First-principles data

We ran GGA-PBEsol on GaB₆P₇ [R3m] and found that its unit cell volume (hexagonal axes) is 526.0 Å³, its number of formula units Z is 3 and its volume per atom is 12.52 Å³.
We ran GGA-PBEsol on the Y-Au-Mg compound YAu₂Mg₂ [I4/mmm] and found that its conventional cell volume (10 atoms) is 209.3 Å³ and its volume per atom is 20.93 Å³.
When RhBe₄Ge (rhodium beryllium germanide) [F4̄3m] is calculated with GGA-PBE, the unit cell volume is 239.5 Å³ and the number of atoms in the cell is 24.
We ran GGA-PBEsol on shandite Co₃In₂S₂ and found that its volume of the unit cell (hexagonal axes, Z = 3) is 317.8 Å³.
When α-InCl [P213] is calculated with SCAN, the unit cell volume (Z = 32) is 1887 Å³.
When YSc₂In₂N₅ (yttrium scandium indium nitride) [R3̄m] is calculated with PET-OMAD-S+D3(BJ) (machine-learned potential), the unit cell volume (hexagonal axes) is 360.8 Å³ and the number of formula units Z is 3.
When α-sodium azide is calculated with LDA, the unit-cell volume (8 atoms) is 101.7 Å³ and the volume per atom is 12.72 Å³.
We ran PET-OMAD-S (machine-learned potential) on the Sc-Hf-Zr-Al compound ScHfZrAl₃ [Imm2] and found that its cell volume (Z = 4) is 447.5 Å³ and its volume per atom is 18.65 Å³.
We ran AM05 on MoRu₂Si (molybdenum ruthenium silicide) [P4/mmm] and found that its volume of the unit cell is 52.82 Å³ and its number of formula units Z is 1.
We ran r2SCAN+rVV10 on YZnPO [R3̄m] and found that its unit cell volume (hexagonal axes, Z = 6) is 390.5 Å³.
When PuSbCl₆ [R3̄] is calculated with r2SCAN+rVV10, the unit cell volume (hexagonal axes) is 677.8 Å³, the number of formula units Z is 3 and the volume per atom is 28.24 Å³.
We ran r²SCAN on Sc3NiGa2Al3 [P-62m] and found that its volume of the conventional unit cell (Z = 1) is 153.2 Å³.
We ran rev-vdW-DF2 on the La-Zn-Sn compound LaZnSn [P6₃/mmc] and found that its volume of the conventional unit cell (12 atoms) is 310.8 Å³.
When rock-salt HfN [Fm-3m] is calculated with r2SCAN+SOC, the unit cell volume is 92.55 Å³ and the number of formula units Z is 4.
We ran r²SCAN on TiH3 [Fm-3m] and found that its unit cell volume is 89.76 Å³, its number of formula units Z is 4 and its volume per atom is 5.610 Å³.
We ran PET-OMAD-S (machine-learned potential) on SnGeO₄ [I4̄m2] and found that its conventional cell volume (12 atoms) is 145.7 Å³ and its volume per atom is 12.14 Å³.
We ran SG4 on the Sc-Zr-Rh compound ScZrRh₂ [Fm3̄m] and found that its conventional cell volume (Z = 4) is 268.8 Å³ and its volume per atom is 16.80 Å³.
We ran HSE06 on RuRhP (ruthenium rhodium phosphide) [F4̄3m] and found that its unit cell volume (12 atoms) is 164.1 Å³.
When CsRb₃C₄N₄ [Fmm2] is calculated with GGA-PBEsol, the cell volume V is 1284 Å³ and the number of atoms in the cell is 48.
When ZnPtF₆ (zinc platinum fluoride) [P3̄1c] is calculated with r²SCAN, the unit cell volume (Z = 2) is 194.0 Å³ and the volume per atom is 12.12 Å³.
We ran r²SCAN on Cu₆PbWSe₈ (copper lead tungsten selenide) [F4̄3m] and found that its volume of the conventional unit cell is 1471 Å³ and its number of formula units Z is 4.
When rock-salt NbC [Fm-3m] is calculated with PBE+SOC, the unit cell volume (8 atoms) is 90.20 Å³ and the volume per atom is 11.28 Å³.
We ran GGA-PBE on LaOS [I4/mmm] and found that its unit cell volume (12 atoms) is 249.7 Å³.
We ran r²SCAN on Rb₂Ba₂Mg₇Ga₄F₂₄ [Fd3̄m] and found that its unit cell volume (312 atoms) is 4215 Å³.